DFT results

formula; space group; method; avg. imaginary dielectric constant from band-to-band transitions (800–2500 nm); spectrally averaged (700–1350 nm) volume-normalised absorption of a small nanosphere in water [μm² per μm³]; spectrally averaged (400–700 nm) volume-normalised absorption of a small nanosphere in water [μm² per μm³]
YFe2Si2; I4/mmm; r2SCAN+rVV10; 27.2; 6.8; 17.1
Ta3SiN4; Pm-3m; r2SCAN meta-GGA; 25.2; 2.3; 15.2